Calculated properties

formula  symmetry  case  functional  result
Cu₂TlCsCl₄  I222  -  HSE06 hybrid DFT  formation energy from the elements -1.1 eV/atom
Sn₆Co₆Y  P6/mmm  -  r2SCAN meta-GGA  d_NN(Co–Sn) 2.65 angstrom; d_NN(Y–Sn) 2.91 angstrom
RbLiSeCl6  P312  -  r²SCAN+rVV10  absolute value of eQV_zz/h at the chlorine nucleus 42.9 MHz; highest-frequency Cl NQR line 21.5 MHz
Mg2STe  R3m  +4.5% biaxial strain in the (0001) plane, other dimensions held  DFT (PBEsol)  strain energy per atom 31.84 meV/atom; direction-averaged in-plane stress σ_ip (positive for tension) 3.764 GPa
AgCa  Cmcm  -  r2SCAN meta-GGA  bare plasma frequency ω_pl 5.03 eV; RMS Fermi velocity 6.33 ×10⁵ m/s; ρλ 13.8 ×10⁻¹⁶ Ω m²; minimum plasma energy ħω_p 4.39 eV; maximum plasma energy ħω_p 5.99 eV; product of resistivity and electron mean free path along the most favourable axis 10.3 ×10⁻¹⁶ Ω m²
Ba7Ir(BO3)6  R-3  -  r2SCAN meta-GGA  μ_0M 0.025 T
GaSr₃N₃  P6₃/m  -  HSE06 hybrid DFT  calculated band gap 1.4 eV
ordered LiIn₀.₅Al₀.₅  R3̄m  -  r2SCAN meta-GGA  density 3.65 g cm⁻³; energy relative to the most stable decomposition products 9 meV/atom; cohesive energy 2.56 eV/atom; N(E_F) 0.14 per eV per atom